Simulation summary

| crystal | space group | functional | result |
|---|---|---|---|
| orthorhombic W$_{3}$Re | Immm | PET-OMat-S (machine-learned potential) | unit cell volume (Z = 2) 127.2 Å³; volume per atom 15.90 Å³ |
| MgLuNi2P2 | P-3m1 | PBEsol+U | unit cell volume 89.53 Å³; number of formula units Z 1 |
| cubic Sn$_{3}$Te$_{4}$ | Pm-3m | r2SCAN meta-GGA | unit cell volume (7 atoms) 232.3 Å³ |
| trigonal HfCrCN | P3m1 | DFT (PBE) | unit cell volume 41.28 Å³; number of formula units Z 1 |
| hexagonal FeCo$_{2}$ | P-6m2 | EAM (force field) | unit cell volume (6 atoms) 67.26 Å³ |
| cubic NiIn$_{2}$ | Fm-3m | SevenNet-l3i5 (machine-learned potential) | unit cell volume 243.5 Å³; number of atoms in the cell 12 |
| Ba$_{5}$V$_{3}$O$_{12}$F apatite | - | r2SCAN+rVV10 | unit cell volume (42 atoms) 732.1 Å³ |
| monoclinic Zn$_{24}$V$_{15}$O$_{60}$(AsO$_{4}$) | Cm | r2SCAN meta-GGA | unit cell volume (Z = 2) 2300 Å³ |
| monoclinic NbW$_{6}$ | C2/m | DFT-LDA | unit cell volume (Z = 2) 219.4 Å³ |
| MgGeTeO6 | P321 | r2SCAN+U+rVV10 | unit cell volume (Z = 3) 279.2 Å³ |
| monoclinic lanthanum niobate (LaNbO$_{4}$) | P2/c | MACE-MPA-0 (machine-learned potential) | unit cell volume (Z = 2) 169.6 Å³ |
| Ti2MoN3 | I4/mmm | DFT (PBEsol) | unit cell volume 114.0 Å³; number of formula units Z 2 |
| tetragonal Sr$_{2}$BiTaO$_{6}$ | P4mm | r2SCAN meta-GGA | unit cell volume (10 atoms) 161.2 Å³; volume per atom 16.12 Å³ |
| tetragonal NbTiSi | I4/mmm | PET-MAD-S 1.6 (machine-learned potential) | unit cell volume (12 atoms) 188.3 Å³; volume per atom 15.69 Å³ |
| tetragonal Hg$_{3}$Zn$_{2}$Te$_{5}$ | I-4m2 | r2SCAN+D3(BJ) | unit cell volume 639.5 Å³; number of formula units Z 2; volume per atom 31.98 Å³ |
| BaIn2HfO6 | P4/mmm | DFT (PBEsol) | unit cell volume 135.5 Å³; number of atoms in the cell 10 |
| FeZn2 | Cmcm | r2SCAN meta-GGA | unit cell volume (Z = 4) 157.0 Å³ |
| ZrPtZn | P-62m | PET-OMat-S (machine-learned potential) | unit cell volume 159.0 Å³; number of atoms in the cell 9; volume per atom 17.67 Å³ |
| cubic indium vanadate (InVO$_{4}$) | F-43m | vdW-DF2 | unit cell volume (Z = 4) 683.2 Å³ |
| rock-salt indium(III) nitride | - | DFT-LDA | unit cell volume (8 atoms) 99.20 Å³ |
| Ga6Al2P7As | P3m1 | GFN1-xTB (tight binding) | unit cell volume 356.9 Å³; number of atoms in the cell 16 |
| tetragonal Sr$_{3}$VO$_{5}$ | I4/mcm | PBE+U | unit cell volume (Z = 4) 559.1 Å³ |
| ScAlO3 perovskite | Pnma | r2SCAN0 | unit cell volume 182.4 Å³; number of atoms in the cell 20 |
| cubic Mo$_{3}$Ni | Pm-3m | DFT-LDA | unit cell volume 54.72 Å³; number of atoms in the cell 4; volume per atom 13.68 Å³ |